At the r2SCAN level, NaPuAsO in P4/nmm, No. 129 shows a mean atomic volume of 18.9 Å^3/atom. At the r²SCAN+U level, CrGeVO6 in P42nm, No. 102 shows a vib. free energy (50 K) of 78 meV/atom, a vib. free energy (100 K) of 78 meV/atom, a vib. free energy (200 K) of 72 meV/atom, a vib. free energy (298 K) of 61 meV/atom, a vib. free energy (600 K) of -9 meV/atom and a vib. free energy (1000 K) of -155 meV/atom. According to r2SCAN, CuPSe in Pnma has a mean Bader basin volume V_Bader of Cu of 14.5 Å³, a mean Bader basin volume V_Bader of P of 18.8 Å³ and a mean Bader basin volume V_Bader of Se of 24.7 Å³. At the r²SCAN+rVV10 and r²SCAN level, CuIn4AlSe8 in P-42m, No. 111 (remark: signs depend on the cell's orientation) shows a piezoelectric charge coefficient d14 of -10.0 pC/N and a piezoelectric charge coefficient d36 of -7.6 pC/N. At the r2SCAN level, glassy Ni44P25Pt31 (remark: a learned potential made the glass; this method failed its lab check) shows a sum of electronic and vibrational thermal conductivities at 300 K of 5.46 W/(m·K), a κe at 300 K of 5.01 W/(m·K) and a lattice component of the thermal conductivity at 300 K of 0.45 W/(m·K). According to r2SCAN, Y2PtAgAl4 in Amm2, No. 38 (remark: metallic, and in good metals electrons carry most of the heat) has a Pugh's ratio B/G of 1.58, a longitudinal speed of sound of 5.39 km/s, a shear sound velocity of 3.16 km/s, a Debye sound velocity vD of 3.50 km/s, a θ_Debye of 390 K and a minimum lattice contribution to the thermal conductivity of 0.91 W/(m·K). At the HSE06 level, Cu2CdIn2Se5 in Cm, No. 8 shows a calculated E_gap of 0.61 eV. At the HSE06 level, a sulfur-on-oxygen substitution (site 2 of 2) in LiLa2AuO2Te2 in P-4m2, No. 115 (sublattice concentration 1/8) shows a calculated largest spacing between adjacent energy levels near the Fermi level of 2.096 eV and a calculated gap between the highest occupied and lowest unoccupied levels of 2.096 eV. According to r2SCAN, ZrRhPtZn in I-4m2, No. 119 has a density of states at the Fermi level of 0.29 per eV per atom. According to HSE06, GaSiP in R3m, No. 160 has a calculated minimum direct band gap of 2.05 eV. At the r²SCAN+rVV10 level, Ba4BiOTe in Cmcm, No. 63 shows an O NQCC (absolute value) of 1.64 MHz, a highest O NQR frequency of 0.492 MHz, an electric field gradient (EFG) Vzz at tellurium nuclei of -4.18 ×10²¹ V/m² and a ηQ(Te) of 0.72. According to r2SCAN, Au6AlGe2 in C2/m, No. 12 has an incompressibility of 96 GPa. At the r2SCAN level, Y2GeS5 in P21/c, No. 14 shows an incompressibility of 66 GPa. At the MACE-MPA-0 (machine-learned potential) level, ScPt3Ge in P4mm, No. 99 (remark: without LO-TO splitting) shows an ω_max(Γ) of 285 cm-1. At the r2SCAN level, Hf4AlC2P in P-6m2, No. 187 shows a mean atomic volume of 15.9 Å^3/atom. At the r²SCAN with HSE06 band edges level, a fluorine-on-oxygen substitution in strontium gallate in P21/c, No. 14 (crystallographic site 4e, x/a = 0.19, y/b = 0.72, z/c = 0.42) shows a 300 K emission peak width (FWHM) for capture of a VBM hole by the 0 charge state of 0.84 eV. According to r2SCAN, Ba2BN2Br in R-3m, No. 166 (using the Ba2BN2Cl cell parameters) has a nearest-neighbor distance averaged over all atoms of 2.118 Å and an average distance from the Br site to its 6 nearest neighbors of 3.396 Å. According to r²SCAN+rVV10, La2CoZnBi in P4/mmm, No. 123 has an elastic tensor component C11 of 102 GPa, an elastic tensor component C12 of 47.9 GPa, an elastic tensor component C13 of 33.8 GPa, an elastic tensor component C33 of 167 GPa, an elastic tensor component C44 of 31.3 GPa and an elastic tensor component C66 of 32.2 GPa. At the LDA level, O3-NaTiO2 shows a D_calc of 4.30 g/cc, an energy relative to competing phases of -11 meV/atom and a density of states at the Fermi energy of 0.43 per eV per atom. At the r²SCAN+U level, NiTeO4 in Imma, No. 74 shows a hole effective mass along a of 1.1 m_e. At the r2SCAN level, PaSiO4F in C2/m, No. 12 shows a convex hull distance ΔE_hull of 19 meV/atom, an E_coh of 6.85 eV/atom, a D_calc of 5.74 g/cc and a formation energy per atom including spin-orbit coupling of -3.535 eV/atom. According to r2SCAN, the (100) facet of PrFe4B4 in P42/n, No. 86 has a workfunction of 2.84 eV. According to LDA, Cd2HgZnTe4 in P3m1, No. 156 has a calculated direct gap Eg,dir of 0.237 eV. According to HSE06 + spin-orbit coupling, hole carriers in strontium trisulfide in Aea2, No. 41 has a thermoelectric power (TEP) at 900 K with doping of 1e+18 per cubic centimetre of 598 uV/K, a thermoelectric power (TEP) at 900 K with doping of 1e+19 per cubic centimetre of 401 uV/K, a thermoelectric power (TEP) at 900 K with doping of 1e+20 per cubic centimetre of 211 uV/K and a thermoelectric power (TEP) at 900 K with doping of 1e+21 per cubic centimetre of 72 uV/K. At the r2SCAN level, AlInSiS in Cc, No. 9 shows a D_calc of 3.455 g/cc, a nearest-neighbor distance averaged over all atoms of 2.433 Å, an a of 8.151 Å, a unit-cell parameter b of 8.176 Å, a c lattice constant of 7.047 Å and a conventional unit-cell parameter β of 124.2 degrees. At the r2SCAN level, NbPt9Ga2 in P4/mmm, No. 123 shows a rigidity modulus of 84.4 GPa, a Young's modulus E of 227 GPa, a negative ratio of transverse to axial strain of 0.34, a D_calc of 18.1 g/cc, a bulk modulus (K) of 243 GPa and a universal elastic anisotropy index of 0.20. According to r²SCAN+rVV10, Pt2Se3S in P-3m1, No. 164 has a square root of the c-axis mean-square displacement (MSD) of Pt at 298 K of 0.111 Å, a Pt RMS displacement ⊥ c at 298 K of 0.065 Å, a square root of the c-axis mean-square displacement (MSD) of Se at 298 K of 0.110 Å, a Se RMS displacement ⊥ c at 298 K of 0.080 Å, a square root of the c-axis mean-square displacement (MSD) of S at 298 K of 0.113 Å and a S RMS displacement ⊥ c at 298 K of 0.080 Å. At the HSE06 level, RbScGeCl6 in P312, No. 149 shows a calculated E_gap of 4.45 eV. According to r²SCAN+rVV10, CsHfHTe2 in P21/m, No. 11 has a convex hull distance ΔE_hull of 41 meV/atom, an E_coh of 3.91 eV/atom, a D_calc of 5.99 g/cc and a formation energy per atom including spin-orbit coupling of -0.940 eV/atom. At the r²SCAN+U level, Na3Ag3NiF8 in R-3m, No. 166 shows a convex hull distance ΔE_hull of 19 meV/atom and a D_calc of 4.79 g/cc. At the r2SCAN level, V3W4Mo4 in C2/m, No. 12 shows a hyperbolic spectral bandwidth Δ(ħω) of 0.00 eV and a mean ε2 over 800–2500 nm (interband only, no Drude term) of 46. At the r2SCAN level, ScFe2GaC in Cmcm shows a rigidity modulus of 52.6 GPa, a Young's modulus E of 140 GPa, a negative ratio of transverse to axial strain of 0.33, a D_calc of 6.02 g/cc, a bulk modulus (K) of 134 GPa and a universal elastic anisotropy index of 0.99.